| crystal | symmetry | case | functional | avg. screening shift (B 1s) [eV] |
|---|---|---|---|---|
| monoclinic BiAl(BO3)2 | C2, monoclinic | element: B | DFT-r2SCAN | 3.03 |